DFT results

Task: estimate the hybrid DFT (HSE06) result for CoZrSbO6 (space group P42nm, tetragonal).
Answer: computed band gap 2.7 eV

Task: estimate the hybrid DFT (HSE06) result for Zr3N2S (space group P63/mmc, hexagonal).
Answer: computed band gap 0.0 eV

Q: What does hybrid DFT (HSE06) give for NiSn2Te2F2 (space group P-4m2, tetragonal)?
A: The computed band gap is 0.0 eV.

Q: What does hybrid DFT (HSE06) give for Ag2AuSb (space group I4/mmm)?
A: The computed band gap is 0.0 eV.